According to SCAN, trigonal CsGeSb in P3m1 has a volume of the unit cell of 107.7 Å³, a number of formula units Z of 1 and a volume per atom of 35.90 Å³.